First-principles data

GGA-PBE gives Li2Cr3NbO8 (space group #166) (remark: not the ground state) a total spin moment of 9.00 μB/formula unit.

r2SCAN+U+rVV10 gives VMoF6 (space group #123) a net magnetic moment of 0.00 μB/formula unit.

r2SCAN+U gives Na2VBr2Cl2 (space group Cmmm) a net moment per formula unit of 0.00 μB.

r2SCAN+rVV10 gives MgV4O6 (space group C2/m) a total magnetic moment per formula unit of 0.00 μB.